Calculated properties

r²SCAN run on rhombohedral Zr3Pd2Al7 (R-3m) finished: density of states at the Fermi level = 0.27 per eV per atom
r²SCAN run on orthorhombic Ag5Al7 (Pmm2) finished: density of states at the Fermi level = 0.31 per eV per atom
r²SCAN run on Li5Si2As4 (C2/m) finished: density of states at the Fermi level = 0.066 per eV per atom
r²SCAN run on tetragonal Ta2NbW (P4/mmm) finished: density of states at the Fermi level = 1.04 per eV per atom
r²SCAN run on orthorhombic Ag3Ga2 (Pnma) finished: density of states at the Fermi level = 0.30 per eV per atom
r²SCAN run on monoclinic Ba2Pd6SnSi (C2/m) finished: density of states at the Fermi level = 0.41 per eV per atom
r²SCAN run on monoclinic Ca3Pd4Al7 (C2/m) finished: density of states at the Fermi level = 0.34 per eV per atom
r²SCAN run on tetragonal Ti5MoFe4 (P4/mmm) finished: density of states at the Fermi level = 0.45 per eV per atom
r²SCAN run on cubic La3Pt6Zn2 (Im-3m) finished: density of states at the Fermi level = 0.49 per eV per atom
r²SCAN run on cubic YNiCuSn (F-43m) finished: density of states at the Fermi level = 0.39 per eV per atom
r2SCAN+rVV10 run on monoclinic TiNbTe4 (P2/m) finished: density of states at the Fermi level = 0.57 per eV per atom
r²SCAN run on monoclinic Ca8Ir2Sn (C2) finished: density of states at the Fermi level = 0.53 per eV per atom
r²SCAN run on orthorhombic Sc8Fe2Ag (Imm2) finished: density of states at the Fermi level = 0.77 per eV per atom
r²SCAN run on hexagonal CaRh2In9 (P6/mmm) finished: density of states at the Fermi level = 0.31 per eV per atom
r²SCAN run on monoclinic Ca2Pt2Zn3Ga (Cm) finished: density of states at the Fermi level = 0.44 per eV per atom
r²SCAN run on cubic YRu4As12 (Im-3) finished: density of states at the Fermi level = 0.39 per eV per atom